First-principles data

alpha-RuP4 (P21/c) was studied in r2SCAN+rVV10, where its enthalpy of formation equals -0.52 eV/atom.

A15 Mo3Ge was studied in DFT (LDA), where its enthalpy of formation equals -0.20 eV/atom. Experimentally, it has a formation enthalpy of -21 kJ/mol.

Within DFT-r2SCAN, hexagonal Nb3N4 (P63/m, #176) is found to have an enthalpy of formation of -1.02 eV/atom.

Within DFT-PBEsol, rhombohedral PbZrO3 (R3m, #160) is found to have an enthalpy of formation of -2.53 eV/atom.